Computed values

* palladium silicide (#129), Al_Si, 1-in-8 replacement: SOGGA energy of substitution -0.12 eV
* LaRhP (#109), Ba_La, 1-in-10 replacement: GGA-PBEsol energy of substitution 1.52 eV
* D03 Fe3Ga (#225), Hg_Ga, 1-in-8 replacement: GGA-PBEsol energy of substitution 2.16 eV
* β-ZrSi (Cmcm), In substituting for Zr, 1 in 12: MACE-MPA-0 (machine-learned potential) energy of substitution 3.50 eV
* Ti5Si4 (#92), Hf_Ti (14-fold site), 1-in-20 replacement: HSE (remark: doubtful: it includes the strain energy of another functional's geometry) energy of substitution 0.58 eV
* AgFeZr2F11 (C2/m), Hf substituting for Zr, 1 in 4: r²SCAN+rVV10 energy of substitution -0.20 eV
* Hf2Zr2NbS10 (#156), P_S (site 4 of 10), 1-in-30 replacement: rVV10 energy of substitution 2.67 eV
* hexagonal magnesium diboride, Mo_Mg, 1-in-8 replacement: DFT-LDA (remark: doubtful: it includes the strain energy of another functional's geometry) energy of substitution -0.88 eV
* In3GaBi4 (#215), Al_Ga, 1-in-4 replacement: HSE energy of substitution -0.02 eV
* CuAu-ordered CuInS2 (P-4m2), Te substituting for In, 1 in 8: r²SCAN energy of substitution 3.40 eV
* NaGeSbO5 (C2/c), S substituting for O (site 2 of 3), 1 in 20: N12 (remark: doubtful: it includes the strain energy of another functional's geometry) energy of substitution 3.09 eV
* Pt2AgB (#11), Pb_Ag, 1-in-8 replacement: r²SCAN energy of substitution 0.56 eV